Computed values

compound, symmetry, method, Co-site Vzz [×10²¹ V/m²], EFG asymmetry parameter η at the Co site, Co NQCC (absolute value) [MHz], highest pure quadrupole resonance frequency of cobalt [MHz], Cu-site Vzz [×10²¹ V/m²], EFG asymmetry parameter η at the Cu site
Sr2CoCuSn4, "Amm2, no. 38", r2SCAN, 2.23, 0.36, 22.7, 4.80, -1.97, 0.31